At the r²SCAN+rVV10 level, P63/mmc LiNbO2(0001) on P63mc ZnO(11-20) shows a work of separation of 1.37 J m-2, a minimum distance across the interface d_min of 1.84 Å and an interface dipole of -2.97 eV.
At the r²SCAN+rVV10, against HSE06's band edges level, Au on Mg's site in Mg2CdSeS2 [Cmc21] shows a donor ionization energy of 2.85 eV, an acceptor ionization energy of 1.44 eV and a distance of the deepest charge transition level from the closer band edge of 1.44 eV.
According to r2SCAN, a Mg dopant on a Si site in α-quartz O2Si [#154] has an ε(−2/−1) − E_v of 2.46 eV.
According to r2SCAN, Ag2BiCaLiSn [#115] has a ρ_calc of 6.48 g cm⁻³, an energy relative to the most stable decomposition products of 168 meV atom⁻¹, a cohesive energy E_c of 2.81 eV atom⁻¹ and a DOS(E_F) of 0.42 per eV per atom.
According to r2SCAN, layered hexagonal MgMoN2 (at 600 K) has a frequency at 50% cumulative lattice thermal conductivity of 186 cm^-1 and a frequency at 90% cumulative lattice thermal conductivity of 303 cm^-1.
According to r²SCAN + spin-orbit coupling, holes in Cu2MgSiS4 [I-42m] has a 600 K Seebeck coefficient when doped to 1e+18 carriers per cubic centimeter of 736 μV/K, a 600 K Seebeck coefficient when doped to 1e+19 carriers per cubic centimeter of 538 μV/K, a 600 K Seebeck coefficient when doped to 1e+20 carriers per cubic centimeter of 346 μV/K and a 600 K Seebeck coefficient when doped to 1e+21 carriers per cubic centimeter of 183 μV/K.
According to PBEsol, Rh5Cu [P4/mmm] has a volume of 13.2 Å^3/atom.
According to r²SCAN+rVV10, Cs3KO6Te2 [#164] has a m_e* (∥ ab) of 1.1 m_0 and an electron m* (∥ c) of 4.2 m_0.